{"compound": "Pu4Fe3Al16", "space_group": "P4/mmm", "method": "r2SCAN meta-GGA", "unit cell volume (Z = 1) [Å³]": 408.5}
{"compound": "Hf2ZnC", "space_group": "P63/mmc", "method": "r2SCAN meta-GGA", "unit cell volume [Å³]": 129.9, "number of formula units Z": 2, "volume per atom [Å³]": 16.23}
{"compound": "ordered Hf0.5Zr0.5Br1.5Cl1.5", "space_group": "P31m", "method": "DFT-LDA", "unit cell volume (8 atoms) [Å³]": 207.0, "volume per atom [Å³]": 25.87}
{"compound": "La3Ga8", "space_group": "Immm", "method": "r2SCAN meta-GGA", "unit cell volume (22 atoms) [Å³]": 486.6}
{"compound": "LiCu2Si", "space_group": "Fm-3m", "method": "r²SCAN+rVV10", "unit cell volume [Å³]": 183.9, "number of formula units Z": 4, "volume per atom [Å³]": 11.50}
{"compound": "Os2PoTe3", "space_group": "R-3", "method": "r²SCAN+rVV10", "unit cell volume (hexagonal axes) [Å³]": 816.8, "number of formula units Z": 6}
{"compound": "wurtzite cadmium monosulfide", "method": "DFT-LDA", "unit cell volume [Å³]": 97.72, "number of formula units Z": 2, "volume per atom [Å³]": 24.43}
{"compound": "Cs4SnCl6", "space_group": "R-3c", "method": "r²SCAN+rVV10", "unit cell volume (hexagonal axes) [Å³]": 2417, "number of formula units Z": 6, "volume per atom [Å³]": 36.62}
{"compound": "LuInSe2", "space_group": "R-3m", "method": "r²SCAN+rVV10", "unit cell volume (hexagonal axes) [Å³]": 322.8, "number of atoms in the cell": 12, "volume per atom [Å³]": 26.90}
{"compound": "PbMn2I6", "space_group": "C2/m", "method": "optB88-vdW", "unit cell volume [Å³]": 667.4, "number of formula units Z": 2, "volume per atom [Å³]": 37.08}
{"compound": "C2H6ISb", "space_group": "Pbca", "method": "r²SCAN+D3(BJ)", "unit cell volume [Å³]": 1170, "number of formula units Z": 8}
{"compound": "zinc tin trioxide (ZnSnO3)", "space_group": "Cm", "method": "MACE-MPA-0 (machine-learned potential)", "unit cell volume (Z = 4) [Å³]": 262.2, "volume per atom [Å³]": 13.11}
{"compound": "Mg2CdZn3O6", "space_group": "Cm", "method": "SevenNet-l3i5 (machine-learned potential)", "unit cell volume [Å³]": 312.6, "number of atoms in the cell": 24}
{"compound": "Hf5Mn4Co", "space_group": "P4/mmm", "method": "r2SCAN meta-GGA", "unit cell volume (10 atoms) [Å³]": 165.9}
{"compound": "AgCd2FeO4", "space_group": "P2/m", "method": "MACE-MPA-0 (machine-learned potential)", "unit cell volume (Z = 1) [Å³]": 106.8}
{"compound": "SrSn3", "space_group": "Pm-3m", "method": "DFT (PBE)", "unit cell volume [Å³]": 116.2, "number of atoms in the cell": 4, "volume per atom [Å³]": 29.05}